Q: What does r2SCAN meta-GGA give for cubic MnNiBe2 in No. 216?
A: The V/N is 10 Å³ per atom.

Q: What does VASP (PBEsol) give for ZnTe–CdTe mixed crystal with 10% CdTe and P impurities at a density of 10^17.75 cm⁻³ (growth conditions: 1000 °C, anion share 0.2)?
A: The log10 hole carrier concentration (cm-3) is 18.41, the decimal logarithm of the compensation charge density in cm⁻³ is 14.58, the common logarithm of the solubility per cubic centimeter is 20.30 and the chemical-potential supersaturation is -1.08 eV.

Task: estimate the r²SCAN+rVV10 result for tetragonal InAl4As5 in No. 82.
Answer: ΔEf -0.6 eV/atom

Task: estimate the r²SCAN+D3(BJ) result for a freestanding sheet of trigonal MoSSe in No. 164 (N = 2 layers) (remark: doubtful).
Answer: valence band maximum below the vacuum level 6.0 eV